Calculated properties

With r²SCAN+rVV10, we obtain for Ca$_2$NbON$_2$ (P$\bar{3}$m1, no. 164) a width of the hyperbolic range of photon energy of 0.89 eV, a chroma C* of 13, a lightness L* of 62, a redness a* of -11, a yellowness b* of -6 and a least plasma energy over polarisations of 0.98 eV.
Calculations on 3R-CuAlO$_2$ (-0.75% uniaxial strain along [11-20]) with GGA-PBEsol yield an energy relative to the unstrained cell of 0.550 meV/atom and a uniaxial stress, positive in tension of -2.092 GPa.
Calculations on Ho$_2$NiPt$_7$ (P4/mmm, no. 123) with r²SCAN (remark: the crystal is unstable) yield an energy given off on taking up O2 of 8.60 eV per molecule.
With HSE, we obtain for PbLu$_2$Se$_4$ (I$\bar{4}$m2, no. 119) a calculated least direct gap of 2.11 eV.
Calculations on TlCl (Fm$\bar{3}$m, no. 225) with PBE+SOC yield a hole mass (harmonic mean over directions) of 0.467 m_e. Experiment gives TlCl (Pm-3m) a hole mass of 0.98 m_e (along perpendicular to [100], polaron mass, X point, perpendicular to 100, cyclotron resonance).
Calculations on WMoC (R3m, no. 160) with r²SCAN yield a density of states within about 0.2 eV of the Fermi level of 0.457 states/eV per atom and a mean Fermi velocity of 6.095 10⁵ m/s.
With r²SCAN, we obtain for CsZrF5 (Imma) a density of 3.78 g/cm³ and a cohesive energy of 5.34 eV/atom.
With r²SCAN, we obtain for Nd$_3$Lu$_4$Mg$_{13}$ (P4mm, no. 99) a density of 4.68 g/cm³ and an energy above competing phases of 28 meV/atom.
Calculations on Ru$_2$TaIn (Fm$\bar{3}$m, no. 225) with r²SCAN yield a density of 13.04 g/cm³, a cohesive energy of 6.17 eV/atom and a states at Fermi level of 0.044 per eV per atom.
Calculations on BaBe$_2$N$_2$ (I4/mcm, no. 140) with GGA-PBE yield a density of 4.48 g/cm³, an energy above competing phases of -105 meV/atom and a cohesive energy of 4.95 eV/atom.
Calculations on LuYCl$_6$ (Amm2, no. 38) with r²SCAN0 yield a calculated least direct gap of 6.15 eV, a density of 4.03 g/cm³ and an energy above competing phases of 32 meV/atom.
With GGA-PBE, we obtain for Ti3NbN4 (P4/mmm) (remark: doubtful: it includes the strain energy of another functional's geometry) a formation energy of -1.55 eV/atom.
Calculations on HfRh$_3$ (Pm$\bar{3}$m, no. 221) (-1.2% biaxial strain in the (001) plane) with r²SCAN yield a resistivity times mean free path, ρλ (in the basal plane) of 7.218 10⁻¹⁶ Ω m², a resistivity times mean free path, ρλ (along c) of 7.606 10⁻¹⁶ Ω m², an energy relative to the unstrained cell of 4.982 meV/atom and a mean in-plane stress, positive in tension of -4.552 GPa.
With DD-r²SCANH with spin-orbit coupling, we obtain for KCu$_3$Te$_2$ (C2/m, no. 12) an excess of the least direct gap over the band gap by DD-r2SCANH of 0.01 eV.
Calculations on Ti$_2$TaRu$_3$ (P4/mmm, no. 123) with GGA-PBE (remark: doubtful) yield a density of states within about 0.2 eV of the Fermi level of 0.538 states/eV per atom.
Calculations on HfTiNi (Ima2) with r²SCAN yield a net magnetic moment of 0.00 μB/atom.
Calculations on MgB2C2 (Pbcn) with r²SCAN, from the elastic constants yield a longitudinal sound speed of a polycrystal of 11.29 km/s, a shear sound speed of a polycrystal of 6.73 km/s and a Debye temperature from the elastic constants of 914 K.
Calculations on TiHfCAs (P3m1, no. 156) with GGA-PBEsol yield a density of states within about 0.2 eV of the Fermi level of 0.731 states/eV per atom, a mean Fermi velocity of 2.992 10⁵ m/s, a shear modulus (Hill average) of 26.90 GPa, a Young's modulus (Hill average) of 76.55 GPa, an elastic constant C11 of 213.4 GPa and an elastic constant C12 of 156.2 GPa.
With HSE06+D3, we obtain for HfZrSeS5 (Pm) a volume of 20.0 Å³/atom.
With GGA-PBE, we obtain for NaCl-type YBi (001) (9.5 Å film) a work function of 3.79 eV.
Calculations on CaPtN (Pmmm) with r²SCAN+rVV10 yield a width of the hyperbolic range of photon energy of 2.14 eV, a chroma C* of 2, a lightness L* of 72, a redness a* of 1, a yellowness b* of 2 and a least plasma energy over polarisations of 0.88 eV.
With r²SCAN, we obtain for CoOs$_2$Ir$_5$ (P4/nmm, no. 129) a density of 21.00 g/cm³, a cohesive energy of 7.04 eV/atom and a states at Fermi level of 0.80 per eV per atom.
Calculations on Sr$_3$Ga$_2$TiO$_8$ (Pm, no. 6) with r²SCAN yield a volume of 12.8 Å³/atom.
Calculations on orthorhombic CaVO$_3$ with r²SCAN yield a largest atomic moment of 0.82 μB, a magnetisation of 0.22 T, a size of the spin polarisation at Fermi level of 100 % and a lead of parallel spins over the best other order of 4 meV per magnetic atom.
With r²SCAN, we obtain for KLiCa$_2$(PO$_4$)$_2$ (P$\bar{3}$, no. 147) a volume of 12.2 Å³/atom.
Calculations on CdMn2O4 (I41/amd) (double counting: following, kelvin: 600) with PBEsol+DMFT at 600 K, paramagnetic yield a gap of the paramagnet by DMFT of 1.9 eV, a paramagnet's largest lasting local moment along one axis by DMFT of 3.9 μB and a largest instantaneous local moment along one axis by DMFT of 3.99 μB.
Calculations on a sheet of MoReS4 (C2/m) (2 layers) with PBE+D3(BJ) yield a cleavage energy of 0.60 J/m2.
With HSE, we obtain for BaAgAs (P6$_3$/mmc, no. 194) a calculated band gap of 0.69 eV.
Calculations on rhombohedral GeTe (at 2 GPa) with SCAN yield a calculated band gap of 0.24 eV. In experiments on GeTe (R3m) at ambient pressure, the optical gap is 0.5 eV.
With r²SCAN, we obtain for PrPd5Cu2 (I4/mmm) a phonon-limited resistivity at 300 K along the best direction in r2SCAN of 9.54 μΩ cm, a ratio of the highest to the lowest resistivity by direction in r2SCAN of 1.4, a phonon-limited resistivity at 77 K by Ziman's formula in r2SCAN of 2.27 μΩ cm, a rise of the phonon-limited resistivity with temperature at 300 K in r2SCAN of 0.349 % per K, a Drude lifetime of the electrons at 300 K in r2SCAN of 29.7 fs and a plasma energy in r2SCAN of 3.74 eV.
Calculations on Ca1 N2 Sn1 (No. 33) with a learned potential, quasi-harmonic to first order, on a structure that the potential relaxed and DFT didn't yield a mean linear thermal expansion at 300 K by a learned potential of 4.4 10⁻⁶/K, a mean linear thermal expansion from 300 to 1000 K by a learned potential of 5.8 10⁻⁶/K, a mean Grüneisen parameter at 300 K by a learned potential of 0.58, a thermal pressure coefficient at 300 K by a learned potential of 1.13 MPa/K, a thermal expansion along a at 300 K by a learned potential of -0.6 10⁻⁶/K and a thermal expansion along b at 300 K by a learned potential of 7.1 10⁻⁶/K.
Calculations on Ge1 Hg1 O4 Tl2 (No. 121) with HSE yield a calculated band gap of 1.70 eV.